VZrTi2N4 in #123 / DFT (PBEsol) / volume of the conventional unit cell (8 atoms): 78.85 Å³ / volume per atom: 9.856 Å³
NaAlP2SeS5 in #1 / rVV10 / unit cell volume (10 atoms): 219.5 Å³
Au2ClF3 in #5 / HSE06+D3(BJ) / cell volume: 212.0 Å³ / number of atoms in the cell: 12
KBiWMoO8 in #82 / r²SCAN+rVV10 / volume of the unit cell: 335.3 Å³ / number of atoms in the cell: 24
InGaN2 in Pmc21 / GFN1-xTB (tight binding) / cell volume: 119.0 Å³ / number of formula units Z: 2 / volume per atom: 14.87 Å³
t-Se / TPSS / unit cell volume (3 atoms): 83.66 Å³
ZrTi2O3 in #189 / r²SCAN+U / unit cell volume: 136.8 Å³ / number of formula units Z: 2 / volume per atom: 11.40 Å³
Mg2ZnSTe2 in P3m1 / MACE-MPA-0+D3(BJ) (machine-learned potential) / unit cell volume: 171.1 Å³ / number of formula units Z: 1
C2GeSi5 in #35 / r2SCAN meta-GGA / unit-cell volume: 241.6 Å³ / number of formula units Z: 2
LaAsO4 in I41/a / WC / cell volume V: 319.0 Å³ / number of formula units Z: 4
BiMg2SbO6 in #146 / r2SCAN meta-GGA / cell volume V (hexagonal axes): 358.5 Å³ / number of formula units Z: 3
CaYSeS in R3m / SevenNet-0 (machine-learned potential) / unit cell volume (hexagonal axes, Z = 3): 283.1 Å³
W5Si3 in I4/mcm / r2SCAN meta-GGA / unit cell volume (Z = 4): 457.0 Å³
Zr2Cd in I4/mmm / SG4 / unit cell volume (6 atoms): 128.9 Å³
ZrGe in Pnma / r2SCAN meta-GGA / cell volume V (8 atoms): 150.3 Å³
HfNiBe in #187 / DFT-LDA / conventional cell volume: 38.64 Å³ / number of formula units Z: 1 / volume per atom: 12.88 Å³
HgFe2S4 in Fd-3m / MACE-MPA-0 (machine-learned potential) / volume of the unit cell: 992.9 Å³ / number of atoms in the cell: 56
CSi11 in Pmm2 / AM05 / unit cell volume: 219.3 Å³ / number of atoms in the cell: 12
CaMg2Au2In2 in #166 / r2SCAN meta-GGA / unit cell volume (hexagonal axes): 476.7 Å³ / number of formula units Z: 3
Li2RaPbSe4 in #121 / HISS / unit cell volume (16 atoms): 456.1 Å³ / volume per atom: 28.51 Å³
Hf3Co8Ga in #160 / r2SCAN meta-GGA / unit cell volume (hexagonal axes): 476.6 Å³ / number of formula units Z: 3
ScNiAs in #216 / DFT (PBEsol) / unit cell volume (12 atoms): 191.1 Å³ / volume per atom: 15.93 Å³
Ca4Au3Sb in #229 / r²SCAN+rVV10 / conventional cell volume (16 atoms): 388.8 Å³ / volume per atom: 24.30 Å³
MnFePt6 in #123 / PET-OMat-S (machine-learned potential) / unit cell volume (Z = 1): 120.2 Å³